DFT results

monoclinic TiSnSe₄ [P2/m, No. 10]; r²SCAN+rVV10; first-neighbor distance r(Ti–Se): 2.58 Å; first-neighbor distance r(Sn–Se): 2.68 Å
Cs2TlCu2Cl6 [C2/m]; r²SCAN+rVV10; first-neighbor distance r(Cu–Cl): 2.19 Å; first-neighbor distance r(Tl–Cl): 3.06 Å; first-neighbor distance r(Cs–Cl): 3.46 Å
tetragonal YHf₂Ir₃ [P4/mmm, No. 123]; r2SCAN; first-neighbor distance r(Hf–Ir): 2.74 Å; first-neighbor distance r(Y–Ir): 3.09 Å
triclinic C₁₆H₁₂AgClN₂O₄S [P1̄, No. 2]; r²SCAN+rVV10; first-neighbor distance r(C–H): 1.08 Å; first-neighbor distance r(C–N): 1.16 Å; closest C–C contact distance: 1.38 Å; first-neighbor distance r(O–Cl): 1.44 Å; first-neighbor distance r(C–S): 1.83 Å; first-neighbor distance r(Ag–N): 2.20 Å
orthorhombic Rb₅PSe₄Cl₂ [Amm2, No. 38]; r²SCAN+rVV10; first-neighbor distance r(P–Se): 2.20 Å; first-neighbor distance r(Rb–Cl): 3.26 Å
orthorhombic Y₄NiAu₃ [Pmm2, No. 25]; r2SCAN; first-neighbor distance r(Ni–Au): 2.83 Å; first-neighbor distance r(Y–Ni): 2.87 Å; first-neighbor distance r(Y–Au): 2.94 Å
Ti3Zn2Ga [Cmmm]; r2SCAN; first-neighbor distance r(Ti–Zn): 2.77 Å; first-neighbor distance r(Ti–Ga): 2.79 Å
monoclinic Cs₂PaNpSe₄ [P2/m, No. 10]; r²SCAN+rVV10; first-neighbor distance r(Pa–Se): 2.91 Å; first-neighbor distance r(Np–Se): 2.96 Å; first-neighbor distance r(Cs–Se): 3.55 Å